Computed values

Formula; Symmetry; Theory; Remark; Result
Rb2Hg3Sn2S8; P-1; HSE06; doubtful: it relaxed to a cell whose proportions differ from the given one's by over 8%; volume of the conventional unit cell (15 atoms) 474.7 Å³
LuHfTaO6; No. 9; r²SCAN; -; "unit-cell volume 419.8 Å³; number of atoms in the cell 36"
HfRuIrSi2; No. 119; MACE-MPA-0 (machine-learned potential); -; volume of the conventional unit cell (Z = 2) 156.0 Å³
Mg2GeTe4; I-42m; r²SCAN; -; conventional cell volume (14 atoms) 494.5 Å³
Sr2Au4SnGe3; No. 115; PBEsol; -; "cell volume 218.8 Å³; number of atoms in the cell 10"
PbSiGe6; Amm2; PBEsol+D3; -; unit-cell volume (Z = 2) 388.2 Å³
Cs2AuBr4; No. 65; r2SCAN+rVV10; -; "cell volume (Z = 4) 1055 Å³; volume per atom 37.69 Å³"
Pd5HgSe; No. 123; PBEsol; -; "cell volume V 113.0 Å³; number of atoms in the cell 7"